{"compound": "Cs2GeSe3", "space_group": "C2/m", "system": "(001) surface, ending in half a plane of Se over CsGe, from the bulk band edges", "method": "r2SCAN+rVV10", "surface ionization energy [eV]": 5.3}
{"compound": "HfVO4", "space_group": "I41md", "system": "(310) surface, ending in 2 O over O, O, HfV and 2 O, from the bulk band edges", "method": "r2SCAN+U", "surface ionization energy [eV]": 6.0}
{"compound": "double perovskite Sr2MnMoO6", "space_group": "P21/c", "system": "(010)-oriented surface", "method": "r2SCAN+U", "surface ionization energy [eV]": 4.8}
{"compound": "PbSb2O6-type calcium metaantimonate", "space_group": "P-31m", "system": "(10-10)-oriented surface, top layer a half layer of CaO2, then Sb, from the bulk band edges", "method": "hybrid DFT (HSE06)", "surface ionization energy [eV]": 8.4}
{"compound": "wurtzite aluminum antimonide", "system": "(21-30)-oriented surface, top layer AlSb, then AlSb, from the bulk band edges", "method": "r2SCAN+rVV10", "surface ionization energy [eV]": 4.9, "lab value": "AlSb (phase not stated): surface ionisation energy 5.22 eV (photothreshold)"}
{"compound": "K2WO3(TeO3)", "space_group": "P213", "system": "(110)-oriented surface", "method": "DFT (r2SCAN)", "surface ionization energy [eV]": 5.5}
{"compound": "MgH4C4O6", "space_group": "C2/c", "system": "(110)-oriented surface, top layer H, then O, from the bulk band edges", "method": "hybrid DFT (HSE06)", "surface ionization energy [eV]": 8.2}
{"compound": "copper aluminum ditelluride (CuAlTe2)", "space_group": "I-42d", "system": "(110)-oriented surface", "method": "r2SCAN+rVV10", "surface ionization energy [eV]": 5.2}
{"compound": "lithium periodate (LiIO4)", "space_group": "P21/c", "system": "(10-1)-oriented surface, top layer a half layer of O, then a half layer of O, O, O, I, 2 Li, I, O, O, 2 O, 2 O and O, from the bulk band edges", "method": "hybrid DFT (HSE06)", "surface ionization energy [eV]": 10.3}
{"compound": "MgZn3O4", "space_group": "Cm", "system": "(010) surface, ending in MgZn3O4 over MgZn3O4, from the bulk band edges", "method": "hybrid DFT (HSE06)", "surface ionization energy [eV]": 6.8}
{"compound": "Ca2Si5N8", "space_group": "Cc", "system": "(110) surface, ending in N (out of SiN2) over Si, from the bulk band edges", "method": "hybrid DFT (HSE06)", "surface ionization energy [eV]": 6.0}
{"compound": "In2Ga2BAs5", "space_group": "R3m", "system": "(11-20)-oriented surface, slab thickness = 8.0 Å", "method": "v2-sregTM", "surface ionization energy [eV]": 5.0}